Task: estimate the r2SCAN meta-GGA result for Y2LaCa (#166).
Answer: E_form 0.08 eV per atom

Task: estimate the r2SCAN meta-GGA result for Ni4PrB (#191).
Answer: N(E_F) 0.38 per eV per atom

Task: estimate the HSE06 hybrid DFT result for CsFeMo2O8 (P-3m1).
Answer: theoretical minimum vertical gap between the valence and conduction bands 3.90 eV

Task: estimate the r2SCAN meta-GGA result for a Mn_{Si} center in wurtzite-stannite copper zinc silicon selenide (1 out of 4).
Answer: cell parameter a 7.778 angstrom, b lattice parameter 6.771 angstrom, cell parameter along the c axis 6.483 angstrom, mean dopant-site bond length (CN = 4) 2.438 angstrom and volume change per atom 0.995 %

Task: estimate the r2SCAN meta-GGA result for AlHfCN (#156).
Answer: magnetization M 0.00 Bohr magnetons per atom

Q: What does r2SCAN, against HSE06's band edges give for a N_{O} center in cubic zirconium oxysulfide?
A: The donor CTL below the CB minimum is 2.63 eV, the E_A − E_V of the dopant is 0.91 eV and the depth ΔE of the deepest defect level from the closer of E_c and E_v is 0.91 eV.

Q: What does DFT (PBEsol) give for Zn5S2SeTe2 (#119)?
A: The orientationally averaged effective hole mass (harmonic average) is 0.251 m₀, the G_H is 28.02 GPa, the isotropic Young's modulus in the Voigt–Reuss–Hill (VRH) scheme is 73.15 GPa, the elastic constant C11 is 109.6 GPa and the elastic constant C12 is 30.06 GPa.

Q: What does r2SCAN with HSE06 band edges give for an Al_{Zn} center in ordered Mg0.5Zn0.5S (#26)?
A: The (+/0) defect level above the top of the valence band is 3.82 eV and the (+/0) defect level below the bottom of the conduction band is 0.06 eV.

Q: What does DFT (PBEsol) give for ordered HgSe0.4Te0.6 (#160)?
A: The theoretical bandgap is 0.00 eV.

Measurements on CeO2 (Fm-3m) find a band gap of 3.2 eV (cubic).
Task: estimate the HSE06 hybrid DFT result for ceria (cerium dioxide) (#225).
Answer: theoretical largest eigenvalue gap in the neighborhood of the Fermi level 3.600 eV and theoretical gap between the highest occupied and lowest unoccupied levels 3.600 eV

Q: What does HSE06 + spin-orbit coupling give for Ga4ZnAs4S (#160)?
A: The undoped Seebeck coefficient at 900 K in the density-of-states scattering model is -729 μV/K.

Task: estimate the r2SCAN+D3(BJ)-ATM result for Zn2Li2RbCsO4 (#21) (uniaxial strain ε = +1% along [001]).
Answer: static dielectric constant κ 12.3

Task: estimate the r2SCAN+rVV10 result for Bi(0001) on KTaO3(110) (cubic perovskite structure) (remark: this method failed a lab check: a work of adhesion's change between two substrates).
Answer: separation work 0.310 J/m², work of adhesion (limited to the metal's work of cohesion) 0.306 J/m² and contact angle θ 90.9 °

Task: estimate the r2SCAN meta-GGA result for LaBiO3 (P21/m).
Answer: Bi quadrupolar coupling constant C_Q (absolute value) 507 MHz and highest-frequency Bi NQR line 81.5 MHz

Task: estimate the r2SCAN+rVV10 result for C13H14N2O3 (P-1).
Answer: effective mass of electrons 15.00 m₀

Q: What does r2SCAN+U+rVV10 shifted to the HSE06 gap give for Co5NiMgO12 (#1)?
A: The n(589 nm, E ⊥ ab) is 2.51, the refractive index for 589 nm light polarised parallel to the b-axis is 3.23 and the n(589 nm) nearly ⊥ bc is 3.24.

Task: estimate the r2SCAN meta-GGA result for Tb3NS3 (#62).
Answer: conduction-band density-of-states effective mass 0.63 m₀, effective DOS N_c (T = 300 K) 1.3e+19 cm^-3, energy separation to the next conduction band 0.29 eV, valence-band hole effective mass 1.4 m₀, density of states effective mass of holes 1.7 m₀ and hole effective density of states (Nv) at 300 K 5.7e+19 cm^-3

Q: What does r2SCAN+rVV10 give for Bi4In2LaBa2 (#12)?
A: The La quadrupolar coupling constant C_Q (absolute value) is 32.7 MHz, the highest-frequency La NQR line is 6.97 MHz, the principal EFG component V_zz at the In site is -6.78 ×10²¹ V/m², the EFG asymmetry (In) is 0.76, the In quadrupolar coupling constant C_Q (absolute value) is 127 MHz and the highest-frequency In NQR line is 20.1 MHz.

Q: What does r2SCAN meta-GGA give for V4CP2 (P-62m)?
A: The shear modulus μ is 130 GPa and the E is 326 GPa.

Task: estimate the r2SCAN+rVV10 result for ScAg2SbO5 (#2).
Answer: E_form -1.73 eV per atom

Task: estimate the r2SCAN meta-GGA result for YBiIrO6 (P-31c).
Answer: stiffness coefficient c11 231 GPa, stiffness coefficient c12 113 GPa, stiffness coefficient c13 88.4 GPa, stiffness coefficient c33 114 GPa, stiffness coefficient c44 70.6 GPa and stiffness coefficient c15 8.4 GPa

Q: What does r2SCAN meta-GGA give for Os3ScB4 (#63)?
A: The N_3d(E_F) of Sc in states/(eV·Sc atom) is 0.076, the N_5d(E_F) of Os in states/(eV·Os atom) is 0.40 and the N_2p(E_F) of B in states/(eV·B atom) is 0.052.

Task: estimate the r2SCAN+rVV10 result for melt-quenched amorphous Zr-Ti-O (cation ratio Zr:Ti = 65:35) (remark: a learned potential made the glass).
Answer: average Born dynamical charge of oxygen -2.60 e, average Born dynamical charge of titanium 4.97 e and average Born dynamical charge of zirconium 5.31 e

Q: What does r2SCAN meta-GGA give for the (110) surface of GeSi64 (#215) (half a plane of Si termination above GeSi16 and, on the other side, half a plane of Si termination above 16 Si and 16 Si)?
A: The average surface energy is 1.49 J/m² and the mean tensile surface stress τ (in-plane average) is 0.7 N/m.